formula; symmetry; case; functional; remark; result
Tl₃Mg/amorphous HfO₂; -; -; DFT (r2SCAN); "a learned potential made the glass; this method failed a lab check: effective work function on HfO₂"; eWF 3.470 eV
SmPt2Ge2; P4/nmm; -; DFT (r2SCAN); -; "Sm 5d partial density of states at the Fermi level per eV per Sm atom 0.73; Pt 5d partial density of states at the Fermi level per eV per Pt atom 0.36; Ge 4s partial density of states at the Fermi level per eV per Ge atom 0.075; Ge 4p partial density of states at the Fermi level per eV per Ge atom 0.34"
Cr₂SnGeO₈; C2/m, no. 12; -; r2SCAN+U; -; mean Cr spin moment together with the spin it induces in its surroundings 2 Bohr magnetons
NiSi64; P-43m; (100) surface, ending in NiSi8 over 8 Si, from the bulk band edges; hybrid DFT (HSE06); -; surface ionization energy 5.20 eV
Y2ZnGa; P4/mmm; -; DFT-PBEsol; -; θD from elastic constants 308.9 K
TaFeGa; P-62m; -; DFT (r2SCAN); -; calculated Eg (with SOC) 0.00 eV
MnTi₂O₆; I4₁md, no. 109; -; r2SCAN+U; -; crystal density 4.52 g/cm³
MgAg₆; R3̄m, no. 166; -; DFT (r2SCAN); -; "mean Mg Bader volume 6.2 Å³; mean Ag Bader volume 19.4 Å³"
HfAu₄; I4/m, no. 87; -; DFT (r2SCAN); -; intrinsic resistivity at 300 K 17.0 μΩ-cm
V₄WRh₅; Pmmm, no. 47; -; DFT (r2SCAN); -; "relative change in magnetic moment per unit volumetric strain, (dM/M)/(dV/V) 10.7; incompressibility K 242 GPa"
Ta₄FeRu₃; I4/mmm, no. 139; -; r2SCAN+SOC; -; spin-only saturation magnetization μ₀M_s 0.23 T
TlCe(SO₄)₂; R3̄m, no. 166; -; hybrid DFT (HSE06); -; calculated min. direct gap 4.85 eV